DFT results

With PBEsol+DMFT, we obtain for a (11-20) slab of Co3Pt2NiSi3 [P3m1] (3.8 Å slab) an electronic heat capacity coefficient γ of 139.77 mJ/(mol K²).

Calculations on MgNiGe2 [Cmcm] with PBEsol+DMFT yield an electronic heat capacity coefficient γ of 3.284 mJ/(mol K²).